Simulation summary

r2SCAN with HSE06 band edges gives a Cl_O center in Y2Si2O7 (space group P2_1/m) (Wyckoff position 4f (0.33, 0.08, 0.59)) (remark: further charges may be stable) a zero-phonon transition energy for hole capture by the q = -1 defect of 5.14 eV, a Franck–Condon relaxation energy on hole trapping by the -1 charge state of 2.00 eV, an average phonon energy ⟨ħω⟩ for hole trapping at a defect of charge -1 of 53 meV, a ΔE_b (classical, nonradiative hole capture, q = -1) of 1.24 eV, a PL band maximum ħω_max for radiative capture of a VBM hole in charge state -1 of 3.14 eV and a 300 K emission peak width (FWHM) for capture of a VBM hole by the -1 charge state of 0.87 eV. r2SCAN with HSE06 band edges predicts that a S_Se center in Ag2B2SeS3 (space group C2) (remark: further charges may be stable; Its formation energy is below zero at every Fermi level, so either the crystal takes up this defect in bulk, or a competing phase that would limit it isn't listed) has a zero-phonon transition energy for hole capture by the q = -2 defect of 2.37 eV, a Franck–Condon relaxation energy on hole trapping by the -2 charge state of 0.41 eV, an average phonon energy ⟨ħω⟩ for hole trapping at a defect of charge -2 of 40 meV, a ΔE_b (classical, nonradiative hole capture, q = -2) of 2.31 eV, a PL band maximum ħω_max for radiative capture of a VBM hole in charge state -2 of 1.95 eV and a 300 K emission peak width (FWHM) for capture of a VBM hole by the -2 charge state of 0.38 eV. r2SCAN with HSE06 band edges predicts that a Nd_Cd center in CdZnSi2P4 (space group I-4) has a zero-phonon transition energy for hole capture by the q = 0 defect of 1.85 eV, a Franck–Condon relaxation energy on hole trapping by the 0 charge state of 0.22 eV, an average phonon energy ⟨ħω⟩ for hole trapping at a defect of charge 0 of 19 meV, a ΔE_b (classical, nonradiative hole capture, q = 0) of 2.98 eV, a PL band maximum ħω_max for radiative capture of a VBM hole in charge state 0 of 1.63 eV and a 300 K emission peak width (FWHM) for capture of a VBM hole by the 0 charge state of 0.26 eV. r2SCAN with HSE06 band edges predicts that interstitial H in LiCa7Ge3H3 (space group Pnma) has a 0–0 transition energy for electron capture starting from charge state 0 of 1.05 eV and a d_FC (electron capture, initial charge state 0) of 0.98 eV. r2SCAN with HSE06 band edges predicts that Al vacancy in InAlN2 (space group Pmc21) has a 0–0 transition energy for electron capture starting from charge state +3 of 1.58 eV, a d_FC (electron capture, initial charge state +3) of 0.52 eV, a mean phonon energy ħω for electron capture at q = +3 of 76 meV, a classical energy barrier to non-radiative electron capture by the defect in charge state +3 of 0.54 eV, a PL band maximum ħω_max for radiative capture of a CBM electron in charge state +3 of 1.06 eV and an emission FWHM at 300 K for electron capture in charge state +3 of 0.49 eV. r2SCAN with HSE06 band edges gives a N_O center in kyanite-type Al2GeO5 (Wyck. 2i, x/a = 0.25, y/b = 0.51, z/c = 0.73) (remark: further charges may be stable) a zero-phonon transition energy for hole capture by the q = -1 defect of 3.12 eV, a Franck–Condon relaxation energy on hole trapping by the -1 charge state of 1.15 eV, an average phonon energy ⟨ħω⟩ for hole trapping at a defect of charge -1 of 74 meV, a HR factor S, lower limit (h⁺ capture, charge state -1) of 15.6, a ΔE_b (classical, nonradiative hole capture, q = -1) of 0.84 eV and a PL band maximum ħω_max for radiative capture of a VBM hole in charge state -1 of 1.96 eV. r2SCAN+rVV10 with HSE06 band edges gives a Ba_Au center in Sm3Au3Bi4 (space group I-43d) a zero-phonon transition energy for hole capture by the q = -1 defect of 0.54 eV, a Franck–Condon relaxation energy on hole trapping by the -1 charge state of 0.04 eV, a PL band maximum ħω_max for radiative capture of a VBM hole in charge state -1 of 0.50 eV and a 300 K emission peak width (FWHM) for capture of a VBM hole by the -1 charge state of 0.11 eV. r2SCAN with HSE06 band edges gives an O_P center in BeZnSi2P4 (space group I-4) a zero-phonon transition energy for hole capture by the q = 0 defect of 1.39 eV, a Franck–Condon relaxation energy on hole trapping by the 0 charge state of 1.07 eV, an average phonon energy ⟨ħω⟩ for hole trapping at a defect of charge 0 of 23 meV, a HR factor S, lower limit (h⁺ capture, charge state 0) of 46.4 and a ΔE_b (classical, nonradiative hole capture, q = 0) of 0.02 eV. r2SCAN with HSE06 band edges gives a Te_Ca center in double perovskite Ca3TeO6 (site at 0 0 0, multiplicity 2, Wyckoff letter a) (remark: further charges may be stable) a 0–0 transition energy for electron capture starting from charge state +4 of 3.41 eV, a d_FC (electron capture, initial charge state +4) of 1.02 eV, a mean phonon energy ħω for electron capture at q = +4 of 60 meV, a lower bound on the Huang–Rhys factor S for electron capture in charge state +4 of 17.1, a classical energy barrier to non-radiative electron capture by the defect in charge state +4 of 1.39 eV and a PL band maximum ħω_max for radiative capture of a CBM electron in charge state +4 of 2.39 eV. r2SCAN+rVV10 with HSE06 band edges predicts that a Nb_Sn center in SnS2 (space group R-3m) (multiplicity 6, Wyckoff letter c, fractional position 0, 0, 0.44) has a zero-phonon transition energy for hole capture by the q = 0 defect of 1.23 eV, a Franck–Condon relaxation energy on hole trapping by the 0 charge state of 0.31 eV, an average phonon energy ⟨ħω⟩ for hole trapping at a defect of charge 0 of 24 meV, a HR factor S, lower limit (h⁺ capture, charge state 0) of 13.2, a ΔE_b (classical, nonradiative hole capture, q = 0) of 0.69 eV and a PL band maximum ħω_max for radiative capture of a VBM hole in charge state 0 of 0.92 eV. r2SCAN with HSE06 band edges predicts that an O_S center in arsenopyrite FeAsS has a 0–0 transition energy for electron capture starting from charge state +1 of 0.78 eV, a d_FC (electron capture, initial charge state +1) of 0.11 eV, a mean phonon energy ħω for electron capture at q = +1 of 43 meV, a lower bound on the Huang–Rhys factor S for electron capture in charge state +1 of 2.6, a classical energy barrier to non-radiative electron capture by the defect in charge state +1 of 1.04 eV and a PL band maximum ħω_max for radiative capture of a CBM electron in charge state +1 of 0.67 eV. r2SCAN with HSE06 band edges gives a V_Y center in Y2ZnS4 (space group Pnma) (multiplicity 4, Wyckoff letter c, fractional position 0.23, 0.25, 0.49) a 0–0 transition energy for electron capture starting from charge state +1 of 1.88 eV, a d_FC (electron capture, initial charge state +1) of 1.33 eV, a mean phonon energy ħω for electron capture at q = +1 of 23 meV, a lower bound on the Huang–Rhys factor S for electron capture in charge state +1 of 58.0 and a classical energy barrier to non-radiative electron capture by the defect in charge state +1 of 0.06 eV. DD-RSH-CAM predicts that a V_O center in trigonal YOF (remark: further charges may be stable) has a zero-phonon transition energy for hole capture by the q = +1 defect of 5.83 eV, a Franck–Condon relaxation energy on hole trapping by the +1 charge state of 1.95 eV, an average phonon energy ⟨ħω⟩ for hole trapping at a defect of charge +1 of 42 meV, a HR factor S, lower limit (h⁺ capture, charge state +1) of 46.4, a ΔE_b (classical, nonradiative hole capture, q = +1) of 1.93 eV and a PL band maximum ħω_max for radiative capture of a VBM hole in charge state +1 of 3.88 eV. r2SCAN+rVV10 with HSE06 band edges predicts that a H_i center in Rb3Ac2BiS6 (space group C2/m) has a 0–0 transition energy for electron capture starting from charge state 0 of 2.04 eV and a d_FC (electron capture, initial charge state 0) of 1.78 eV. r2SCAN+rVV10 with HSE06 band edges gives Cl on S's site in Ga2TeS4 (space group I4/m) (remark: further charges may be stable) a 0–0 transition energy for electron capture starting from charge state 0 of 1.34 eV, a d_FC (electron capture, initial charge state 0) of 1.34 eV, a mean phonon energy ħω for electron capture at q = 0 of 12 meV, a lower bound on the Huang–Rhys factor S for electron capture in charge state 0 of 113.4 and a classical energy barrier to non-radiative electron capture by the defect in charge state 0 of 0.00 eV. r2SCAN with HSE06 band edges predicts that a Cu_Zn center in CuZn2AlS4 (space group I-42m) (remark: further charges may be stable) has a 0–0 transition energy for electron capture starting from charge state 0 of 1.99 eV, a d_FC (electron capture, initial charge state 0) of 0.13 eV, a PL band maximum ħω_max for radiative capture of a CBM electron in charge state 0 of 1.86 eV and an emission FWHM at 300 K for electron capture in charge state 0 of 0.19 eV.